Calculated properties

At the r2SCAN level, the scandium tin fluoride ScSnF7 (P2_1/c) shows a mean on-site interatomic force constant (IFC) for Sc of 242 N/m, a mean on-site interatomic force constant (IFC) for Sn of 570 N/m and a mean on-site interatomic force constant (IFC) for F of 140 N/m.

At the r2SCAN level, OsSe2 (Pa-3) shows a mean on-site interatomic force constant (IFC) for Os of 313 N/m and a mean on-site interatomic force constant (IFC) for Se of 233 N/m.